DFT-r2SCAN predicts that Ti2TaC (space group Cmmm, No. 65) has a net magnetic moment of 0.00 μB/formula unit. DFT-r2SCAN predicts that Li3Ti4O8 (space group R-3m, No. 166) has a magnetic moment per formula unit of 0.00 μB. HSEsol predicts that Zn4CoIr7 (space group C2, No. 5) (remark: another spin order may be lower) has a magnetic moment of 2.07 μB/formula unit. DFT (LDA) gives Co2ZnAl3 (space group P4/mmm) a total magnetic moment per formula unit of 0.47 μB. r2SCAN+U+rVV10 gives Cu2NbO4F (space group P2_1/c, No. 14) a net magnetic moment of 0.00 μB per formula unit. r2SCAN+rVV10 predicts that Cs2Bi2ZnS5 (space group Pnma, No. 62) has a M_tot of 0.00 μB per formula unit. DFT-HSE06 gives Heusler Co2FeGe (space group Fm-3m, No. 225) a total magnetic moment of 6.0 μB/formula unit. DFT-r2SCAN predicts that BaRh2Zn3 (space group P6/mmm, No. 191) has a total spin moment per formula unit of 0.00 μB. WC gives Sr3Ru2O7 (bilayer strontium ruthenate) (space group I4/mmm, No. 139) a total magnetic moment of 3.83 μB/formula unit. DFT-PBEsol gives Pt3Ni (space group I4/mmm, No. 139) a total spin moment of 1.03 μB/formula unit. DFT-r2SCAN predicts that LiNbN2 (space group P63/mmc) has a M_tot of 0.00 μB per formula unit. BEEF-vdW gives V3As2 (space group P4/m, No. 83) a total magnetic moment of 0.81 μB per formula unit. HSEsol predicts that Ba3Bi2Si3O12 (space group P-1, No. 2) has a M_tot of 0.00 μB per formula unit. DFT-r2SCAN predicts that Th2TaVN6 (space group P2_1/c, No. 14) has a M_tot of 0.00 μB per formula unit. DFT-r2SCAN gives SiSe2 (silicon diselenide) (space group I-42d, No. 122) a magnetic moment of 0.00 μB per formula unit. DFT-r2SCAN predicts that EuMn2Bi2 (space group P-3m1) (remark: not the ground state) has a magnetic moment per formula unit of 16.72 μB.